{"formula": "LaVO3", "sg": "P21/c", "xc": "r²SCAN+U", "mean linear thermal expansion (100 K) [ppm/K]": 4.8, "mean linear thermal expansion (200 K) [ppm/K]": 7.8, "mean linear thermal expansion (300 K) [ppm/K]": 9.3, "mean linear thermal expansion (400 K) [ppm/K]": 10.1, "mean linear thermal expansion (500 K) [ppm/K]": 10.5}
{"formula": "Sn₃Ba₄O₁₀", "sg": "#139", "xc": "r2SCAN meta-GGA", "mean linear thermal expansion (1000 K) [ppm/K]": 11.0, "mean linear thermal expansion (1300 K) [ppm/K]": 11.1}
{"formula": "α-Ta₅Si₃", "sg": "#140", "experiment": "linear thermal expansion coefficient = 5.5 10⁻⁶/K (T2, along a, 293 to 1273 K)", "xc": "r2SCAN meta-GGA", "mean linear thermal expansion (100 K) [ppm/K]": 3.4, "mean linear thermal expansion (200 K) [ppm/K]": 5.1, "mean linear thermal expansion (300 K) [ppm/K]": 5.8, "mean linear thermal expansion (400 K) [ppm/K]": 6.1, "mean linear thermal expansion (500 K) [ppm/K]": 6.2, "mean linear thermal expansion (700 K) [ppm/K]": 6.4}